Calculated properties

BeCd₂SSe₂ (No. 8) by PET-OMat-S+D3(BJ) (machine-learned potential) → GH 22.34 GPa, VRH-averaged elastic modulus E 59.71 GPa, polycrystalline Poisson's ratio ν (Hill average) 0.336, vL (polycrystal) 4.207 km s⁻¹, transverse elastic wave velocity in the polycrystal 2.089 km s⁻¹, Debye temperature derived from elastic moduli 245.7 K
CaFe2O4-type magnesium aluminium oxide, Mg-on-Al antisite defect (Mg_Al), site 4c at 0.06 0.25 0.38, in the growth that favours it most by r2SCAN with HSE06 band edges (remark: further charges may be stable) → formation energy (EF = Eg/2) -0.56 eV